Computed values

Compound, Symmetry, Functional, Remark, Result
cubic Ca6ZrS8, Fm-3m, DFT-r2SCAN, -, conventional cell volume 1444 Å³; number of formula units Z 4; volume per atom 24.07 Å³
tetragonal MgPd4Pt4, I4/mmm, PET-OMat-S (machine-learned potential), -, conventional cell volume (Z = 2) 278.4 Å³; volume per atom 15.46 Å³
cubic Ca3InO, Pm-3m, DFT-r2SCAN, -, conventional cell volume (5 atoms) 114.8 Å³
monoclinic Al2GeSiO7, Cm, DFT-PBE, -, conventional cell volume (Z = 2) 237.5 Å³
orthorhombic LuMoN3, Ama2, r²SCAN+rVV10, -, conventional cell volume (Z = 4) 277.4 Å³
HgInBr, F-43m, DFT (LDA), -, conventional cell volume 368.7 Å³; number of atoms in the cell 12
tetragonal Ir2Co4AlGa5, I4/mmm, HSE03, doubtful, conventional cell volume 306.2 Å³; number of formula units Z 2; volume per atom 12.76 Å³
orthorhombic VWO5, Pmn21, DFT-PBEsol, -, conventional cell volume (Z = 2) 176.1 Å³
triclinic KNaNp2Br8, P-1, r²SCAN+rVV10, -, conventional cell volume (12 atoms) 423.4 Å³
CdI2-type cobalt bromide, -, rev-vdW-DF2, -, conventional cell volume (3 atoms) 71.15 Å³; volume per atom 23.72 Å³
tetragonal In4BiSb2Se, I-42m, SevenNet-0 (machine-learned potential), -, conventional cell volume (Z = 2) 589.8 Å³; volume per atom 36.86 Å³
γ-cesium lead triiodide, Pnma, revTPSS, -, conventional cell volume 983.8 Å³; number of atoms in the cell 20; volume per atom 49.19 Å³
Ca6AgAuIn4, I4/mmm, r²SCAN+D3(BJ)-ATM, -, conventional cell volume 633.2 Å³; number of formula units Z 2; volume per atom 26.38 Å³
monoclinic B3Se2S, C2/m, DFT-HSE06, -, conventional cell volume (24 atoms) 438.7 Å³; volume per atom 18.28 Å³
tetragonal LaAl2 (lanthanum dialuminide), P4/nmm, DFT-r2SCAN, -, conventional cell volume (Z = 2) 146.7 Å³
Ba3Ru2O7, I4/mmm, SevenNet-0 (machine-learned potential), -, conventional cell volume (24 atoms) 359.3 Å³
hexagonal TiCo, P-6m2, DFT-PBE, -, conventional cell volume (2 atoms) 27.19 Å³; volume per atom 13.60 Å³
monoclinic CdGeSi2O7, C2, MACE-MPA-0 (machine-learned potential), -, conventional cell volume 248.1 Å³; number of formula units Z 2; volume per atom 11.28 Å³
trigonal InSeBr (indium selenide bromide), P3m1, rev-vdW-DF2, -, conventional cell volume 85.46 Å³; number of formula units Z 1
orthorhombic RaBaH4, Pmc21, DFT-r2SCAN, -, conventional cell volume 234.5 Å³; number of formula units Z 2
monoclinic RuNi3Si4, Pm, GFN1-xTB (tight binding), -, conventional cell volume 113.2 Å³; number of atoms in the cell 8
pyroxene SrCoGe2O6, -, DFT-r2SCAN, -, conventional cell volume (40 atoms) 502.0 Å³; volume per atom 12.55 Å³
rhombohedral In2Se3 (indium(III) selenide), R3m, r²SCAN+rVV10, -, conventional cell volume (hexagonal axes) 409.5 Å³; number of formula units Z 3; volume per atom 27.30 Å³
HfGeSe, P4/nmm, DFT-PBEsol, -, conventional cell volume (6 atoms) 109.9 Å³; volume per atom 18.32 Å³
rhombohedral Sn4As2Te, R-3m, vdW-DF-cx, -, conventional cell volume (hexagonal axes) 563.6 Å³; number of atoms in the cell 21
Y3Ni4B4C3, I4/mmm, DFT-r2SCAN, -, conventional cell volume (28 atoms) 321.2 Å³; volume per atom 11.47 Å³
FeInAl2, I4/mmm, SevenNet-0 (machine-learned potential), -, conventional cell volume 126.6 Å³; number of atoms in the cell 8
La4Hf3O12, R-3, DFT-PBEsol, -, "conventional cell volume (hexagonal axes, 57 atoms) 764.5 Å³"
TiNbRu2, R-3m, DFT-r2SCAN, -, "conventional cell volume (hexagonal axes, 24 atoms) 362.4 Å³"
rhombohedral MgS (magnesium sulfide), R3m, DFT-PBEsol, -, "conventional cell volume (hexagonal axes, Z = 18) 812.3 Å³"
trigonal CoCu2, P-3m1, DFT-PBEsol, -, conventional cell volume 33.21 Å³; number of formula units Z 1; volume per atom 11.07 Å³
low-temperature 2H-barium manganite, -, r²SCAN+U, -, conventional cell volume 413.7 Å³; number of atoms in the cell 30; volume per atom 13.79 Å³